First-principles data

Calculations on HgZnNiF6 (P-31c) with r2SCAN+U yield an energy above hull of 22 meV/atom, a density of 6.21 g/cm³ and a formation energy with spin-orbit coupling of -2.150 eV/atom.